Calculated properties

Within r2SCAN meta-GGA, Nb2GaC in R3m, no. 160 is found to have a unit cell volume (hexagonal axes) of 172.8 Å³, a number of atoms in the cell of 12 and a volume per atom of 14.40 Å³.
HfZr2CN2 in Immm, no. 71 was studied in PET-OMat-S (machine-learned potential), where its unit cell volume equals 147.6 Å³ and its number of formula units Z equals 2.
Within DFT (PBEsol), SrSc4Ga5 in P4/mmm, no. 123 is found to have a unit cell volume (Z = 1) of 197.6 Å³.
In2AlAs3 in P3m1, no. 156 was studied in SevenNet-0 (machine-learned potential), where its unit cell volume (Z = 1) equals 165.3 Å³.
NiGa in P6/mmm, no. 191 was studied in r2SCAN meta-GGA, where its unit cell volume equals 83.28 Å³ and its number of atoms in the cell equals 6.
Within SevenNet-l3i5+D3(BJ) (machine-learned potential), BaBi2B2O7 in R32, no. 155 is found to have a unit cell volume (hexagonal axes, Z = 3) of 526.5 Å³ and a volume per atom of 14.63 Å³.
Within r2SCAN meta-GGA, ScAgS2 in P3m1, no. 156 is found to have a unit cell volume of 83.51 Å³ and a number of atoms in the cell of 4.
(PF3)(P2O2F4) in P1, no. 1 was studied in r2SCAN+D4, where its unit cell volume (Z = 1) equals 190.3 Å³ and its volume per atom equals 15.86 Å³.